When rhombohedral GaAl2InO6 (#146) is calculated with DFT (PBEsol), the unit cell volume (hexagonal axes) is 294.7 Å³ and the number of atoms in the cell is 30.
When tetragonal Nb5Ga3 (#140) is calculated with revTPSS, the unit cell volume is 529.3 Å³ and the number of formula units Z is 4.